DFT results

* Ti3NbC2N2 [R3m]: HSE mean atomic volume 10 Å³/atom
* monoclinic Cu2HfS3 [P21/m, No. 11]: r²SCAN mean atomic volume 19 Å³/atom